First-principles data

When SrZnMn(PO4)2 (P-1) is calculated with r²SCAN+U, the strontium phonon band centre is 123 cm-1, the zinc phonon band centre is 177 cm-1, the manganese phonon band centre is 193 cm-1, the phosphorus phonon band centre is 636 cm-1 and the oxygen phonon band centre is 501 cm-1.

We ran r2SCAN meta-GGA on IrRh2 (Immm) and found that its atomic volume is 13.9 Å³ per atom.

When SrIrAl2 (Cmcm) is calculated with r2SCAN meta-GGA, the C44 is 29.3 GPa, the C55 is 68.0 GPa and the C66 is 21.7 GPa.

When Cl6CsIrMg (P312) is calculated with HSE06+BSE, the lowest optically allowed excitonic transition energy is 3.120 eV.

We ran r2SCAN meta-GGA on CrO3Tb (Pnma) and found that its shear elastic modulus is 105 GPa and its elastic modulus is 271 GPa.

We ran r²SCAN+U on CrO6TaTi (P-421m) and found that its atomic volume is 10.7 Å³ per atom.

We ran r2SCAN meta-GGA on HfIrNiRh (Pmmm) and found that its reflectivity (450 nm) is 59 %, its reflectivity (550 nm) is 50 %, its reflectivity (633 nm) is 48 % and its reflectivity (650 nm) is 47 %.

When KO6ScSe2 (P63mc) is calculated with r²SCAN + spin-orbit coupling, the spin splitting of the valence band is 0.00 meV and the conduction-band spin splitting is 0.00 meV.

We ran r2SCAN meta-GGA on Ca3Cr2H12 (P-3m1) and found that its atomic volume is 10.3 Å³ per atom.

We ran HSE06 hybrid DFT on Ba4In2S5Se2 (P4/mbm) and found that its computed lowest direct bandgap is 3.13 eV and its computed Eg (with SOC) is 3.10 eV.

We ran BEEF-vdW on ordered SnMo0.5W0.5O4 (Imm2) ((1,1) superlattice) and found that its computed bandgap energy is 0.00 eV.

When Ge2H2Na2O8Sn (P-1) is calculated with r2SCAN meta-GGA, the shear elastic modulus is 37.0 GPa, the elastic modulus is 93.0 GPa, the Poisson coefficient is 0.26, the mass per unit volume is 4.15 g/cm3, the bulk modulus under hydrostatic loading is 62.2 GPa and the AU is 0.42. When it is measured, the density is 4.24 g/cm³ (single crystal, X-ray density).

We ran r2SCAN meta-GGA on O3RuSr (C2221) and found that its Sr 4d partial density of states at the Fermi level per eV per Sr atom is 0.028, its Ru 4d partial density of states at the Fermi level per eV per Ru atom is 1.07 and its O 2p partial density of states at the Fermi level per eV per O atom is 0.16.

We ran HSE06 hybrid DFT on Ba4O9Pt3 (P1) and found that its computed lowest direct bandgap is 3.42 eV, its computed Eg (with SOC) is 3.21 eV and its computed minimum direct band gap with spin-orbit coupling is 3.31 eV.

We ran r2SCAN meta-GGA on ordered Zr0.5Ti0.5Ag2 (P4/mmm) and found that its plasma energy is 2.86 eV, its rms band velocity at the Fermi level is 4.15 ×10⁵ m/s, its ρ0λ product is 25.6 ×10⁻¹⁶ Ω m², its min. plasma freq. is 2.20 eV, its largest principal value of ωp is 3.14 eV and its ρλ along the most favorable axis is 20.9 ×10⁻¹⁶ Ω m².

When K migration by the vacancy mechanism in KF (rock-salt, charge -1) is calculated with CCSD(T) embedded in RPA+, the single-hop diffusion barrier at the shortest hop distance of 3.76 Å is 0.77 eV.

When a substitutional Al impurity at the Zn site in ordered Mg0.4Cd0.2Zn0.4Te (I-4m2) (in the growth regime where the defect forms most readily) is calculated with r²SCAN+rVV10 with HSE06 band edges (remark: further charges may be stable), the formation energy at the VBM for charge state +1 is -1.08 eV and the formation energy at the VBM for charge state -1 is 3.37 eV.

When Pd4Ni (Immm) is calculated with MACE-MPA-0 (machine-learned potential), the atomic volume is 14.6 Å³ per atom.

When Cs2CuAuI6 (I4/mmm) is calculated with r2SCAN meta-GGA, the r2SCAN band gap before spin-orbit correction is 0.65 eV.

When BiCa4NSe (Cmcm) is calculated with r²SCAN+rVV10, the shear elastic modulus is 35.7 GPa, the elastic modulus is 87.2 GPa, the Poisson coefficient is 0.22, the mass per unit volume is 4.41 g/cm3, the bulk modulus under hydrostatic loading is 52.2 GPa and the AU is 0.30.

When K3OI (110) on rhombohedral Al2O3 (01-12), lattice match 2 is calculated with r²SCAN+rVV10, the work of interfacial separation is 0.272 J m⁻², the shortest interfacial contact distance is 2.76 Å and the interfacial dipole is -0.741 eV.

We ran DFT (PBEsol) on AgAu6Pd (I4/mmm) (remark: without LO-TO splitting) and found that its top zone-centre optical mode is 174 cm-1.

When CB electrons in apatite-type Ba10O24P6S is calculated with r²SCAN + spin-orbit coupling, the Seebeck coefficient at room temperature and a carrier concentration of 1e+18 cm⁻³ is -537 uV/K, the Seebeck coefficient at room temperature and a carrier concentration of 1e+19 cm⁻³ is -341 uV/K, the Seebeck coefficient at room temperature and a carrier concentration of 1e+20 cm⁻³ is -163 uV/K and the Seebeck coefficient at room temperature and a carrier concentration of 1e+21 cm⁻³ is -34 uV/K.

When In5Sn4Sr2 (C2/m) is calculated with r2SCAN meta-GGA, the B0 is 40 GPa.